When Heusler SnCo2Ti is calculated with GGA-PBE, the unit cell volume (Z = 4) is 225.7 Å³.

When V2CoIrSi2 (Pm) is calculated with r²SCAN, the unit cell volume (Z = 4) is 343.2 Å³.